{"formula": "Sr3TeO6", "sg": "P-1", "xc": "DFT (r2SCAN)", "mean Bader effective charge QB of Sr [e]": 1.62, "mean Bader effective charge QB of Te [e]": 3.39, "mean Bader effective charge QB of O [e]": -1.38}
{"formula": "Zr4ReZn3", "sg": "P4/mmm", "xc": "DFT (r2SCAN)", "mean Bader effective charge QB of Zr [e]": 1.25, "mean Bader effective charge QB of Re [e]": -1.78, "mean Bader effective charge QB of Zn [e]": -1.07}
{"formula": "Mg6GaSi", "sg": "Amm2", "xc": "DFT (r2SCAN)", "mean Bader effective charge QB of Mg [e]": 0.99, "mean Bader effective charge QB of Ga [e]": -2.91, "mean Bader effective charge QB of Si [e]": -3.01}
{"formula": "orthorhombic Ca₂AuSn", "sg": "Amm2", "xc": "DFT (r2SCAN)", "mean Bader effective charge QB of Ca [e]": 1.38, "mean Bader effective charge QB of Au [e]": -1.47, "mean Bader effective charge QB of Sn [e]": -1.28}